Calculated properties

When monoclinic CsKSb2S4 [C2, No. 5] is calculated with r2SCAN+rVV10, the total spin moment is 0.00 μB per formula unit. When monoclinic Co3ZnF8 [P2/m, No. 10] is calculated with PBE+U (remark: another spin order may be lower), the total spin moment is 9.0 μB per formula unit. We ran r2SCAN+rVV10 on tetragonal Mn3InGaAs4 [P-42m, No. 111] and found that its total spin moment is 4.88 μB per formula unit. We ran r2SCAN+rVV10 on hexagonal SrTa4O11 [P6322, No. 182] and found that its total spin moment is 0.00 μB per formula unit. When orthorhombic WMn2B4 [Immm, No. 71] is calculated with r²SCAN, the total spin moment is 4.19 μB per formula unit. We ran r2SCAN+rVV10 on rhombohedral Ti2CF2 [R-3m, No. 166] and found that its total spin moment is 0.00 μB per formula unit. When monoclinic HfTiSe4 [P2/m, No. 10] is calculated with r2SCAN+rVV10, the total spin moment is 0.00 μB per formula unit. When tetragonal GdVO4 [I41/amd, No. 141] is calculated with HSE (remark: other calculations of this phase find no net moment), the total spin moment is 7.00 μB per formula unit. When monoclinic Ag2Zn2TeO6 [C2/m, No. 12] is calculated with r2SCANh, the total spin moment is 0.00 μB per formula unit. We ran r2SCAN+rVV10 on tetragonal SrPbRu2O6 [I-42m, No. 121] (remark: another spin order may be lower) and found that its total spin moment is 3.97 μB per formula unit. We ran r²SCAN on tetragonal CuF3 [I4/mcm, No. 140] and found that its total spin moment is 0.00 μB per formula unit. We ran LAK on rhombohedral Mn2NiAuBi2 [R3m, No. 160] (remark: another spin order may be lower) and found that its total spin moment is 9.08 μB per formula unit. When cubic TiAuIn [F-43m, No. 216] is calculated with r²SCAN, the total spin moment is 0.00 μB per formula unit. When monoclinic Na4IrO4 [C2/m, No. 12] is calculated with GGA-PBEsol (remark: another spin order may be lower), the total spin moment is 2.99 μB per formula unit. We ran r²SCAN on Mn3Zn [P4/mmm] and found that its total spin moment is 3.9 μB per formula unit. When tetragonal SrSnBi2 [P4/mmm, No. 123] is calculated with r2SCAN+rVV10, the total spin moment is 0.00 μB per formula unit. We ran GGA-PBE on Li2MgNi [P-43m] and found that its total spin moment is 0.00 μB per formula unit. We ran WC on tetragonal Ni3Co4Ga [P4/mmm, No. 123] (remark: another spin order may be lower) and found that its total spin moment is 7.58 μB per formula unit. We ran HSE on L10 MnAl (remark: other calculations of this phase find no net moment) and found that its total spin moment is 3.67 μB per formula unit. When orthorhombic NiMnO3 [Cmcm, No. 63] is calculated with r2SCAN+rVV10 (remark: the magnetic order is undecided), the total spin moment is 0.00 μB per formula unit. We ran SCAN+rVV10 on tetragonal YMn2GeSi [I4mm, No. 107] (remark: other calculations of this phase find no net moment) and found that its total spin moment is 4.31 μB per formula unit. We ran r2SCAN+U on Mg14CoCrO16 [Pmmm] and found that its total spin moment is 5.70 μB per formula unit. We ran r²SCAN on hexagonal Ba3ScN3 [P63/m, No. 176] and found that its total spin moment is 0.00 μB per formula unit. We ran PBE+U on orthorhombic BaLu2V2O7 [Imm2, No. 44] (remark: another spin order may be lower) and found that its total spin moment is 4.00 μB per formula unit.